Within r2SCAN, Pd5Ag2Cu2Sn3 in Imm2 (+1.2% uniaxial strain along [001]) is found to have a maximum first-shell bond length around silver of 3.194 Å and an average strain perpendicular to the loading direction of -0.480 %.